Computed values

With r²SCAN+rVV10, we obtain for Cr1 Se1 Te1 in P21/m an elastic modulus c46 of -5.7 GPa.
With r²SCAN, we obtain for F5 Rb1 S1 in Pnma an elastic modulus c11 of 17.6 GPa, an elastic modulus c12 of 12.8 GPa, an elastic modulus c13 of 11.0 GPa, an elastic modulus c22 of 20.8 GPa, an elastic modulus c23 of 11.1 GPa and an elastic modulus c33 of 38.1 GPa.